HSE06 predicts that NaGaPH (space group P3m1, #156) has a calculated energy band gap of 2.63 eV.

r2SCAN predicts that Ti5Pt6Zn (space group Immm, #71) has a Zn-site Vzz of -0.83 ×10²¹ V/m², a η of the EFG at Zn of 0.90, a Zn quadrupolar coupling constant CQ (absolute value) of 2.46 MHz and a maximum zinc nuclear quadrupole resonance (NQR) frequency of 0.661 MHz.

r2SCAN gives CoB (space group I4_1/amd, #141) (ε_biax = -0.5% in the (001) plane) a strain energy Es of 0.599 meV/atom and an average in-plane stress (tensile positive) of -2.568 GPa.

HSE06 predicts that substitutional aluminum on the silicon site next to a carbon self-interstitial in 4H-SiC has a (3+/+) thermodynamic transition level above the valence band edge of 0.13 eV, a (3+/+) thermodynamic transition level below the conduction band edge of 3.01 eV, a (+/0) thermodynamic transition level above the valence band edge of 1.50 eV, a donor ionization energy (+/0) of 1.64 eV, an acceptor ionization energy (0/-) of 2.03 eV and a (0/-) thermodynamic transition level below the conduction band edge of 1.11 eV.

r²SCAN+rVV10 shifted to the HSE06 gap predicts that Rb2NaCdCl5 (space group Cmc2_1, #36) has an optical absorption edge at 1 μm⁻¹ (direct transitions only) of 5.10 eV, a calculated blueshift of the absorption onset from the bandgap of 0.18 eV, an optical absorption edge at 10 μm⁻¹ (direct transitions only) of 5.89 eV, an α at 589 nm (direct transitions only) of 0.00 per μm and a theoretical maximum power conversion efficiency of a 0.5 μm thick solar cell from direct absorption of 0.0 %.

r2SCAN predicts that amorphous Si50Ta28Al22 oxide (remark: a learned potential made the glass) has a form. energy of -2.942 eV/atom.

r²SCAN+U predicts that LaBiMn2O6 (space group Pmc2_1, #26) has a mean atomic volume of 12.3 Å3/atom.

HSE06 + SOC predicts that electrons in CdIn2GeN4 (space group I-42m) has a S (300 K, doping 1e+18 cm⁻³) of -221 μV/K, a S (300 K, doping 1e+19 cm⁻³) of -75 μV/K and a S (300 K, doping 1e+20 cm⁻³) of -22 μV/K.

HSE06 gives GaAs(110)/Si(110) a hole barrier from the film into the substrate of 0.10 eV. When the interface of Si with GaAs is measured, the valence band offset is 0.05 eV (Si's edge is the higher, (110) face, amorphous Si on GaAs(110), photoemission).

r2SCAN gives Mg6CuGa2 (space group P-62m) an elastic tensor component C11 of 109 GPa, an elastic tensor component C12 of 31.4 GPa, an elastic tensor component C13 of 34.8 GPa, an elastic tensor component C33 of 71.9 GPa and an elastic tensor component C44 of 29.0 GPa.

PBEsol+DMFT at 600 K with a fixed double counting predicts that Mg3NiPd12B2 (space group R3m) (double counting: fixed, bands: pbesol, kelvin: 600) has a percentage of magnetic-ion-derived states at the poorer edge of the DMFT gap Eg, reported as 0 if Eg is zero or set by a wide band of 0.00 %.

r2SCAN gives Ca6RuO8 (space group Fm-3m, #225) a TMF of 7.4 K, a Curie–Weiss temperature of -22 K, a magnon energy bandwidth of 5.5 meV, a fastest spin-wave speed of 3.9 km/s and a velocity of the slowest spin waves of 2.7 km/s.

SevenNet-l3i5 (machine-learned potential) predicts that V5Pt (space group Cmmm, #65) (remark: without LO-TO splitting) has a maximum zone-center phonon frequency (no LO-TO splitting) of 267 cm-1.

r²SCAN+rVV10 predicts that Tb6PtI10 (space group P-1, #2) has a formation energy of -1.52 eV/atom.

r2SCAN predicts that a-Ni66Hf28Si6 (remark: a learned potential made the glass) has a mass density of 11.186 g/cm3 and an energy of formation from the elements of -0.413 eV/atom.

SevenNet-0 (machine-learned potential) gives Nb5Ir4Pd (space group P4/mmm, #123) a formation energy of -0.44 eV/atom.

r²SCAN+rVV10 predicts that Ag2MgAsSe4 (space group I-4, #82) has a barycentre of the filled part of the Se 4p band referenced to the Fermi energy of -3.30 eV.

r2SCAN gives CaRuIrP2 (space group I-4m2) a CIE 1976 lightness of 75, a CIELAB a* of -1, a b* of 6 and a chroma (C*ab) of 6.

HSE06 predicts that ordered Sb2Te0.5S2.5 (space group Pmn2_1, #31) (carriers: electrons) has a HSE06 electron effective mass along the lightest direction of 0.24 m₀, a HSE06 conduction-band effective mass in the heavy-mass direction of 3.93 m₀, an assured conduction-band density of states effective mass at the HSE06 level of 1.23 m₀, a HSE06 conduction-band complexity factor of 3, an assured electron Fermi-surface complexity factor Nv*K* at the HSE06 level of 3 and a minimum vertical separation between the two lowest conduction bands near the CBM (HSE06) of 0.00 eV.

r2SCAN gives Ba4BiSbO8 (space group Cmmm, #65) a 5s orbital population per Sb atom (occupied states) of 0.7, a barycentre of the filled part of the Sb 5s band referenced to the valence band edge Ev of -8.89 eV, a 5p orbital population per Sb atom (occupied states) of 1.0, a barycentre of the filled part of the Sb 5p band referenced to the valence band edge Ev of -5.53 eV, a 2p orbital population per O atom (occupied states) of 5.2 and a barycentre of the filled part of the O 2p band referenced to the valence band edge Ev of -2.97 eV.

r2SCAN gives V2Fe3Zn2 (space group Cmmm, #65) a density of electronic states at εF of 0.52 per eV per atom.

rev-vdW-DF2 predicts that CuSCN (space group Pbca) has a formation energy of 0.16 eV/atom.

r2SCAN gives NbCrSi (space group P-62m, #189) a 4d orbital population per Nb atom (occupied states) of 4.4, a barycentre of the filled part of the Nb 4d band referenced to the Fermi energy of -2.63 eV, a 3d orbital population per Cr atom (occupied states) of 5.1, a barycentre of the filled part of the Cr 3d band referenced to the Fermi energy of -2.27 eV, a 3p orbital population per Si atom (occupied states) of 3.0 and a barycentre of the filled part of the Si 3p band referenced to the Fermi energy of -3.74 eV.

vdW-DF2 gives rock-salt ZrC (space group Fm-3m, #225) a stiffness matrix element C33 of 399 GPa, a stiffness matrix element C44 of 146 GPa and a stiffness matrix element C66 of 146 GPa. Experiment gives it a C44 of 160 GPa (rock salt (B1)).